PW91 gives MoW3 in Fm-3m a volume of the unit cell of 257.6 Å³, a number of atoms in the cell of 16 and a volume per atom of 16.10 Å³.
r2SCAN+rVV10 predicts that In₂SiTe in I4̄2d has a volume of the unit cell of 503.7 Å³, a number of formula units Z of 4 and a volume per atom of 31.48 Å³.
PBEsol+D3(BJ) predicts that B₆As in R3̄m has a volume of the unit cell (hexagonal axes, 42 atoms) of 378.1 Å³.
r²SCAN predicts that CuGeO₃ in R3c has a volume of the unit cell (hexagonal axes, 30 atoms) of 285.8 Å³.
r²SCAN predicts that CaGaGe in P63/mmc has a volume of the unit cell of 265.6 Å³ and a number of formula units Z of 4.
PET-OMat-S (machine-learned potential) predicts that ZrTaRu₂ in P4/mmm has a volume of the unit cell (4 atoms) of 67.01 Å³.
rev-vdW-DF2 predicts that BaPdInAl in R3m has a volume of the unit cell (hexagonal axes, 12 atoms) of 328.5 Å³ and a volume per atom of 27.38 Å³.
GGA-PBEsol predicts that PbGeSi7C in Pm has a volume of the unit cell of 397.5 Å³, a number of atoms in the cell of 20 and a volume per atom of 19.87 Å³.
LDA predicts that AgIO3 in Pca21 has a volume of the unit cell of 561.6 Å³, a number of formula units Z of 8 and a volume per atom of 14.04 Å³.
r²SCAN gives SrPtH4 in P4/mmm a volume of the unit cell of 77.64 Å³ and a number of atoms in the cell of 6.
non-SCC DFTB (tight binding) predicts that SiO₂ in C2/c has a volume of the unit cell of 333.6 Å³, a number of atoms in the cell of 24 and a volume per atom of 13.90 Å³.
r²SCAN predicts that Ni₂AlSi₃ in I4̄2d has a volume of the unit cell (Z = 4) of 317.8 Å³.
LDA gives LiTiIrSi in F-43m a volume of the unit cell of 203.4 Å³ and a number of atoms in the cell of 16.
r²SCAN gives Y₆GeSe₃S₂ in C2/m a volume of the unit cell (24 atoms) of 560.4 Å³ and a volume per atom of 23.35 Å³.
r²SCAN gives Ru₄AuGa₅ in P4/mmm a volume of the unit cell of 140.5 Å³, a number of atoms in the cell of 10 and a volume per atom of 14.05 Å³.
optB88-vdW predicts that ZrPt2S3Se3 in P3m1 has a volume of the unit cell (9 atoms) of 199.1 Å³.
r²SCAN predicts that BaBr₂O₄ in C2/m has a volume of the unit cell of 257.3 Å³, a number of atoms in the cell of 14 and a volume per atom of 18.38 Å³.
GGA-PBEsol predicts that SrAg₄CaO₄ in C2 (remark: doubtful: it relaxed to a cell whose proportions differ from the given one's by over 8%) has a volume of the unit cell (20 atoms) of 322.2 Å³.
r2SCAN+D3(BJ) predicts that VSb₃Se₈ in R3̄m has a volume of the unit cell (hexagonal axes, Z = 3) of 920.4 Å³.
r2SCAN+rVV10 predicts that AgInSe₂ in R3̄m has a volume of the unit cell (hexagonal axes, Z = 3) of 265.9 Å³ and a volume per atom of 22.16 Å³.
HSE predicts that TiGeTe in P4/nmm has a volume of the unit cell of 114.3 Å³ and a number of atoms in the cell of 6.
r²SCAN gives CsMn₃CoP₃ in Pmm2 a volume of the unit cell of 158.7 Å³ and a number of formula units Z of 1.
r²SCAN gives AgHgPSe₄ in Pc a volume of the unit cell (14 atoms) of 356.7 Å³.
HSE predicts that Hf₂ZrO₆ in P4₂/mnm has a volume of the unit cell (Z = 2) of 227.5 Å³.